{"formula": "rhombohedral VAg₃Se₃S", "sg": "R3m, #160", "case": "T/K = 300", "xc": "r²SCAN+rVV10", "lattice thermal conductivity [W/(m·K)]": 1.1, "lattice thermal conductivity without isotope scattering [W/(m·K)]": 1.1, "lattice thermal conductivity at a crystallite size of 100 nm [W/(m·K)]": 0.77, "phononic thermal diffusivity [mm²/s]": 0.81, "isochoric volumetric heat capacity [MJ/(m³ K)]": 1.41, "heat-capacity-weighted mean anharmonic linewidth relative to frequency (%)": 4.2}
{"formula": "rhombohedral ordered Zr₀.₇₅Ti₀.₂₅S₂", "sg": "R3̄m, #166", "case": "T/K = 300", "xc": "r²SCAN+rVV10", "lattice thermal conductivity [W/(m·K)]": 5.3, "lattice thermal conductivity without isotope scattering [W/(m·K)]": 5.4, "lattice thermal conductivity at a crystallite size of 100 nm [W/(m·K)]": 3.2, "phononic thermal diffusivity [mm²/s]": 3.2, "isochoric volumetric heat capacity [MJ/(m³ K)]": 1.65, "heat-capacity-weighted mean anharmonic linewidth relative to frequency (%)": 5.6}
{"formula": "monoclinic Y₃ScS₆ (yttrium scandium sulfide)", "sg": "P2₁/m, #11", "case": "T/K = 300", "xc": "DFT (r2SCAN)", "lattice thermal conductivity [W/(m·K)]": 3.4, "lattice thermal conductivity without isotope scattering [W/(m·K)]": 3.4, "lattice thermal conductivity at a crystallite size of 100 nm [W/(m·K)]": 2.4, "phononic thermal diffusivity [mm²/s]": 2.0, "isochoric volumetric heat capacity [MJ/(m³ K)]": 1.71, "heat-capacity-weighted mean anharmonic linewidth relative to frequency (%)": 1.7}
{"formula": "rhombohedral BiSiSe₃", "sg": "R3̄, #148", "case": "T/K = 600", "xc": "r²SCAN+rVV10", "lattice thermal conductivity [W/(m·K)]": 1.3, "lattice thermal conductivity without isotope scattering [W/(m·K)]": 1.3, "lattice thermal conductivity at a crystallite size of 100 nm [W/(m·K)]": 0.99, "phononic thermal diffusivity [mm²/s]": 0.90, "isochoric volumetric heat capacity [MJ/(m³ K)]": 1.48, "heat-capacity-weighted mean anharmonic linewidth relative to frequency (%)": 4.7}